compound, space group, method, remark, result
FeOsBi2I2, P2/m, DFT (PBE), another spin order may be lower, magnetic moment per formula unit 0.96 μB
Cu2O(AsO4), C2/m, DFT (r2SCAN), -, net magnetic moment 0.00 μB per formula unit
triiron silicide, Fm-3m, DFT (r2SCAN), -, magnetic moment per formula unit 6.55 μB
LaNiRu, Imma, DFT (r2SCAN), the magnetic order is undecided, magnetic moment 0.15 μB/formula unit
Fe3Al2O2N, I-4m2, DFT (r2SCAN), the magnetic order is undecided, net magnetic moment 8.87 μB per formula unit
La3MnN, P4/mmm, DFT (PBEsol), doubtful; another spin order may be lower, magnetic moment 2.54 μB per formula unit
ScTi3N5, Cmcm, r²SCAN+rVV10, -, net moment per formula unit 0.00 μB
cobalt(II) pyrophosphate, C2/m, hybrid DFT (HSE06), other calculations of this phase find no net moment, total magnetic moment 6.00 μB/formula unit
Mg2Mn9ZnO16, C2, DFT (r2SCAN), another spin order may be lower, net magnetic moment 5.01 μB per formula unit
Co2Ga4O9, P-3c1, r²SCAN+U, -, total magnetic moment 0.00 μB per formula unit
Fe2PtPdSi2, P4mm, MS0, another spin order may be lower, total magnetic moment per formula unit 3.80 μB
Ac3O4Br, Cm, DFT (r2SCAN), -, magnetic moment 0.00 μB per formula unit
vanadium(IV) oxychloride, C2/c, r²SCAN+U+rVV10, -, net magnetic moment 0.00 μB/formula unit
lithium nickel phosphate, Pnma, RPBE, in its own antiferromagnetic order, total magnetic moment per formula unit 0.00 μB
zincblende zinc(II) selenide, F-43m, DFT (r2SCAN), -, net magnetic moment 0.00 μB/formula unit
MgNi2O4, Fd-3m, WC, -, magnetic moment 2.00 μB/formula unit